Calculated properties

Q: What does DFT-r2SCAN give for TlV$_{3}$S$_{5}$ (space group C2/m, #12)?
A: The total m$_{s}$ (with SOC) is 2.00 μB per formula unit.

Q: What does r2SCAN+U give for MnIn$_{2}$F$_{6}$ (space group P$\bar{1}$, #2)?
A: The principal EFG component V$_{zz}$ at the Mn site is -6.35 ×10²¹ V/m², the η$_{Q}$(Mn) is 0.56, the magnitude of the Mn quadrupole coupling constant is 50.6 MHz, the highest Mn NQR frequency is 14.4 MHz, the principal EFG component V$_{zz}$ at the In site is -20.2 ×10²¹ V/m² and the η$_{Q}$(In) is 0.58.

Task: estimate the HSE06+SOC result for Ir$_{Al}$ in zinc-blende AlP (1 out of 27) (remark: doubtful).
Answer: cell spin magnetic moment 1.982 μ_B and maximum atom-resolved spin moment 0.753 μ_B

Task: estimate the r2SCAN+rVV10 result for Co2Si(101) grown on RbLaS2(10-14), fit 2.
Answer: d$_{min}$ (film–substrate) 2.21 Å and interface dipole (ID) 2.65 eV